Calculated properties

| formula | space group | functional | PDOS(EF) of holmium 5d orbitals per eV per atom of Ho | PDOS(EF) of nickel 3d orbitals per eV per atom of Ni | PDOS(EF) of tin 5s orbitals per eV per atom of Sn | PDOS(EF) of tin 5p orbitals per eV per atom of Sn |
|---|---|---|---|---|---|---|
| Ho2NiSn6 | Cmmm | r2SCAN meta-GGA | 0.45 | 0.25 | 0.030 | 0.23 |